Simulation summary

formula; space group; method; Cv (T = 50 K) [J/(mol K)]; Cv (T = 100 K) [J/(mol K)]; Cv (T = 200 K) [J/(mol K)]; Cv (T = 298 K) [J/(mol K)]; Cv (T = 600 K) [J/(mol K)]; Cv (T = 1000 K) [J/(mol K)]
Zn₂MnBa₂As₂O₂; #139; r²SCAN; 70.2; 143.1; 194.4; 209.7; 220.5; 223.2
GdRbSe₂; #166; r2SCAN+rVV10; 47.6; 80.0; 94.0; 97.2; 99.2; 99.6
MnZn₂Se₃; #9; r²SCAN; 50.4; 100.2; 133.8; 142.2; 147.6; 148.8
YO₂; #2; r²SCAN; 9.0; 26.1; 49.5; 60.0; 69.9; 72.9
Mo₃S₄; #2; r²SCAN; 19.6; 67.9; 128.8; 151.2; 168.0; 172.2
spinel CdHo₂S₄; -; r2SCAN+rVV10; 50.4; 102.9; 148.4; 161.7; 171.5; 173.6
La₂O₂Se; #164; r²SCAN; 29.0; 66.5; 100.0; 112.0; 121.0; 123.5
PtSO₄; #84; r²SCAN; 18.6; 39.6; 72.6; 94.8; 127.8; 141.0
double perovskite ScNaCs₂F₆; -; r²SCAN; 67; 139; 202; 225; 243; 247
BiZnSr₂As; #36; r2SCAN+rVV10; 62.0; 99.5; 117.0; 121.0; 124.0; 124.5
Ti6O; P-31c; r²SCAN; 19.6; 72.8; 130.9; 151.9; 168.0; 172.2
LiCaVF6; P312; r2SCAN+U; 28.8; 84.6; 157.5; 188.1; 214.2; 220.5
Y4TiSi2O9F6; Cmcm; r²SCAN; 51; 165; 328; 411; 502; 530
monoclinic WZnSr₂O₆; -; r²SCAN; 43; 102; 169; 201; 234; 244
MnSiN₂; #33; r²SCAN; 6.4; 21.2; 46.4; 64.0; 87.2; 94.8
Al₄InS₇; #31; r²SCAN; 64; 133; 218; 256; 287; 295